First-principles data

HSE06 gives SnSi$_3$ [Cm, #8] (+3% equibiaxial strain in (001), other strain components zero) (remark: without LO-TO splitting) a highest-frequency Γ mode without LO–TO splitting of 463 cm⁻¹.
r2SCAN+rVV10 predicts that the (01-1) surface of KV3Te3 [P-1] has an E$_{surf}$ of 0.32 J m⁻².